According to r2SCAN+rVV10, tetragonal dimolybdenum boride (001) deposited on hexagonal LaCu2 (10-11) has an interface separation energy of 3.17 J/m^2, a minimum distance across the interface d_min of 2.49 Å and a Φ(Mo2B) − Φ(LaCu2) of 1.76 eV.

At the r2SCAN meta-GGA level, SrAuF4 [I4/mcm, No. 140] shows an average on-site plus induced spin moment μs per Au of 1 μ_B.

According to r2SCAN meta-GGA, CaPdZnAl [R3m, No. 160] has a product of resistivity and electron mean free path along the least favourable axis of 27.0 ×10⁻¹⁶ Ω m².

According to r2SCAN+U+rVV10, MnPuCl5 [C2/c, No. 15] has an electron effective mass along [101] of 5.9 mₑ and an electron effective mass along the b axis of 48 mₑ.